DFT results

When cinnabar HgTe in P3121 is calculated with r2SCAN+rVV10, the density is 8.79 g/cm³, the energy above competing phases is 11 meV/atom and the cohesive energy is 1.75 eV/atom. When HgTe (F-43m) is measured, the density is 8.17 g/cm³ and the cohesive energy is 1.6 eV per atom (298 K).

We ran r2SCAN+rVV10 on Cd4TeSe2S in I-42m and found that its density is 5.51 g/cm³, its energy above competing phases is 11 meV/atom and its cohesive energy is 2.72 eV/atom.

When amorphous Hf61Si24Zr15 oxynitride with 23% N is calculated with r2SCAN+rVV10 (remark: a learned potential made the glass), the density is 7.45 g/cm³.

We ran r2SCAN+rVV10 on Ga2LaP3 in P21/m and found that its density is 4.77 g/cm³, its energy above competing phases is 162 meV/atom, its cohesive energy is 4.28 eV/atom and its states at Fermi level is 0.14 per eV per atom.

We ran r2SCAN+rVV10 on Ag2CdSiTe2Se2 in C2 and found that its density is 5.68 g/cm³, its energy above competing phases is 57 meV/atom and its cohesive energy is 3.15 eV/atom.

We ran r2SCAN+U on Mn2Ba3O8 in R-3m and found that its density is 5.33 g/cm³ and its energy above competing phases is 0 meV/atom. Experimentally, it has a density of 5.25 g/cm³.

We ran r2SCAN on Zn3GaN3 in Pmn21 and found that its density is 6.33 g/cm³ and its cohesive energy is 3.25 eV/atom.

We ran r2SCAN+rVV10 on melt-quenched amorphous Se60As40 (remark: a learned potential made the glass) and found that its density is 4.42 g/cm³.

We ran r2SCAN on Al2Mn3B2 in Cmmm and found that its density is 5.22 g/cm³, its energy above competing phases is 33 meV/atom, its cohesive energy is 4.53 eV/atom and its states at Fermi level is 0.38 per eV per atom.

When amorphous Sn71Si29 oxide is calculated with r2SCAN+rVV10 (remark: a learned potential made the glass), the density is 5.213 g/cm³, the Young's modulus is 95.753 GPa, the mean coordination of the cations is 5.187, the mean bond length is 1.960 Å and the formation energy is -2.036 eV/atom.

We ran r2SCAN on Ir2La7Te2 in Imm2 and found that its density is 7.69 g/cm³.

We ran r2SCAN on CdRu3 in P-3m1 and found that its density is 11.56 g/cm³, its cohesive energy is 4.87 eV/atom and its states at Fermi level is 0.714 per eV per atom.

When CuCrRuO6 in P-31c is calculated with r2SCAN, the density is 5.80 g/cm³.

We ran r2SCAN on RhTa2Si2 in P4/mbm and found that its density is 11.73 g/cm³, its mean distance to the nearest neighbour is 2.453 Å, its lattice constant a is 6.247 Å, its lattice constant c is 3.779 Å and its mean distance from the Ta site to its 15 nearest neighbours is 2.931 Å.

We ran r2SCAN on AlLiSiS4 in I-4 and found that its density is 2.12 g/cm³, its energy above competing phases is 5 meV/atom and its cohesive energy is 4.26 eV/atom.

We ran r2SCAN on Fe2Co21B6 in Fm-3m and found that its density is 8.35 g/cm³, its energy above competing phases is 39 meV/atom, its cohesive energy is 5.14 eV/atom and its states at Fermi level is 0.93 per eV per atom.